Computed values

## Mn2Zr3S8 in C2/m
DFT (r2SCAN) results
Pugh ratio (K/G): 2.10
longitudinal sound velocity: 5.05 km/s
shear sound velocity: 2.73 km/s
average sound velocity: 3.04 km/s
characteristic Debye temperature Θ: 325 K
amorphous limit of the lattice thermal conductivity: 0.75 W/(m·K)